* zinc-blende calcium monoselenide: PBEsol+D3(BJ) unit cell volume (Z = 4) 267.4 Å³
* TiGa₂BaO₆ [R3m]: r2SCAN unit cell volume (hexagonal axes) 2770 Å³, number of atoms in the cell 240
* VAl₂AsO₈ [F4̄3m]: PBEsol+U unit cell volume 520.2 Å³, number of atoms in the cell 48
* zirconium(IV) selenide [P4₂/nmc]: MACE-MPA-0 (machine-learned potential) unit cell volume (Z = 2) 146.0 Å³
* nitratine (nitrate of soda) [R3̄c]: r2SCAN unit cell volume (hexagonal axes) 363.3 Å³, number of atoms in the cell 30
* AlGa₂Ni₃ [P6/mmm]: r2SCAN unit cell volume 82.74 Å³, number of formula units Z 1
* Al₂LiRbSe₄ [Cc]: PBE0 unit cell volume (32 atoms) 881.9 Å³, volume per atom 27.56 Å³
* monoclinic gallium sesquisulfide: PBE unit cell volume (20 atoms) 461.6 Å³
* Li3Ge [R-3m]: r2SCAN unit cell volume (hexagonal axes, 24 atoms) 362.4 Å³
* VIn₃O₄ [Imm2]: LDA unit cell volume 272.1 Å³, number of atoms in the cell 16, volume per atom 17.01 Å³
* ZrV5Ga2N2 [Amm2]: PBEsol unit cell volume 247.5 Å³, number of formula units Z 2, volume per atom 12.38 Å³
* SbNS₂F₆ [C2/m]: r²SCAN+D4 unit cell volume (Z = 2) 328.2 Å³, volume per atom 16.41 Å³
* Sn2Cd3SeTe4 [Cm]: PBEsol unit cell volume 688.5 Å³, number of atoms in the cell 20
* TaNb₃As₂Bi₂ [Pmm2]: PET-OMat-S (machine-learned potential) unit cell volume 165.2 Å³, number of atoms in the cell 8
* Sn₂Cu₅Au [I4/mmm]: MACE-MPA-0 (machine-learned potential) unit cell volume (Z = 2) 246.2 Å³
* GaInN₂ [P3m1]: GFN1-xTB (tight binding) unit cell volume 59.91 Å³, number of formula units Z 1